Simulation summary

formula	space group	functional	result
Ti₂CoRh₂CuAl₂	No. 115	r2SCAN	volume of the unit cell (8 atoms) 108.6 Å³
Mg2Zn3S3O2	P1	r2SCAN	volume of the unit cell 164.9 Å³; number of atoms in the cell 10; volume per atom 16.49 Å³
Au₃SbS₃	No. 14	r2SCAN+rVV10	volume of the unit cell 613.8 Å³; number of formula units Z 4
cesium osmium oxide CsOsO₃	No. 194	r2SCAN	volume of the unit cell (Z = 2) 184.5 Å³
strontium technetium rhodium silicide SrTcRhSi₂	No. 129	PBEsol	volume of the unit cell 177.1 Å³; number of atoms in the cell 10
Zn₂PN₃	No. 36	r2SCAN+rVV10	volume of the unit cell 248.9 Å³; number of atoms in the cell 24; volume per atom 10.37 Å³
Mn-Ni-Ga compound Mn₂Ni₃Ga	No. 164	r2SCAN	volume of the unit cell (Z = 2) 145.7 Å³
Ca-Ir-Hg compound Ca₆IrHg₃	No. 71	r2SCAN	volume of the unit cell (Z = 4) 1134 Å³; volume per atom 28.35 Å³
Zr-Cu-Ga compound Zr₄CuGa	No. 124	r2SCAN	volume of the unit cell 237.2 Å³; number of atoms in the cell 12
lanthanum bismuth nitride La₄Bi₂N	No. 11	r2SCAN+rVV10	volume of the unit cell 441.0 Å³; number of atoms in the cell 14
W₄MoCAs₄	No. 156	PBEsol	volume of the unit cell 146.5 Å³; number of formula units Z 1
V2AlZn2	P1	PBEsol	volume of the unit cell 68.80 Å³; number of atoms in the cell 5
Sc2Rh4ZnCd	P4/mmm	PBEsol	volume of the unit cell 122.3 Å³; number of formula units Z 1
gallium aluminum phosphide Ga₂Al₃P₅	No. 119	HSE06	volume of the unit cell 409.6 Å³; number of formula units Z 2
zinc-blende GaSb	F-43m	PET-MAD-S 1.6 (machine-learned potential)	volume of the unit cell 231.3 Å³; number of formula units Z 4
C14H38N8NiO12	P-1	r2SCAN+rVV10	volume of the unit cell (Z = 1) 581.1 Å³; volume per atom 7.960 Å³